Calculated properties

rubidium barium phosphide RbBaP (P6<sub>3</sub>/mmc); LAK; volume 33.4 Å³ per atom
AsP<sub>2</sub>Zr<sub>3</sub> (P6<sub>3</sub>/mmc); DFT (r2SCAN); electrons per atom (filled shells, Zr 4d) 3.1; band centre from the Fermi level (filled shells, Zr 4d) -3.39 eV; electrons per atom (filled shells, As 4s) 1.5; band centre from the Fermi level (filled shells, As 4s) -11.52 eV; electrons per atom (filled shells, As 4p) 3.8; band centre from the Fermi level (filled shells, As 4p) -3.53 eV
niobium germanide NbGe<sub>6</sub> (P2<sub>1</sub>/c); DFT (r2SCAN); volume 20.6 Å³ per atom
ordered Na<sub>1.5</sub>Li<sub>0.5</sub>Te (P-4m2); r2SCAN+rVV10; calculated least direct gap with spin-orbit coupling 2.59 eV